First-principles data

- Sr8NiPd2 (C2/m): r²SCAN+rVV10 E_above_hull 105 meV per atom, E_coh 2.82 eV/atom, N(EF) 0.58 per eV per atom, γ_band 15.1 mJ/(mol K²), ρ 3.58 g/cm3
- AlGaMo6 (Pm-3, no. 200): r²SCAN E_above_hull 0.0 meV per atom, E_coh 5.25 eV/atom, N(EF) 0.45 per eV per atom, γ_band 8.48 mJ/(mol K²), ρ 9.25 g/cm3